When MnRu2O6 (space group P42/mnm, #136) is calculated with hybrid DFT (HSE06), the mean AM spin splitting at the HSE06 level is 0.031 eV.